At the strained cells' levels (r2SCAN, without spin-orbit coupling) level, PoSe2 (space group C2/m) shows a DP constant for holes of 2.9 eV.
At the strained cells' levels (r2SCAN, without spin-orbit coupling) level, hexagonal antiperovskite Ba$_{3}$BiN (temperature: 900, bands: hse06, carriers: holes, doping: 19) shows a DP constant for holes of 1.5 eV.
At the strained cells' levels (r2SCAN, without spin-orbit coupling) level, CdZnSb$_{2}$ (space group Pca2$_{1}$) (temperature: 600, bands: hse06, carriers: holes, doping: 19) shows a DP constant for holes of 2.3 eV.
At the strained cells' levels (r2SCAN, without spin-orbit coupling) level, SbS2 (space group C2/m) shows a DP constant for holes of 1.9 eV.
At the strained cells' levels (r2SCAN, without spin-orbit coupling) level, Au2InGaTe4 (space group I-4) shows a DP constant for holes of 2.4 eV.
At the strained cells' levels (r2SCAN, without spin-orbit coupling) level, PtSiS (space group P2$_{1}$3) (temperature: 900, bands: hse06, carriers: holes, doping: 19) shows a DP constant for holes of 1.7 eV.
At the strained cells' levels (r2SCAN, without spin-orbit coupling) level, Zn$_{3}$BeTe$_{4}$ (space group P-43m) shows a DP constant for holes of 2.0 eV.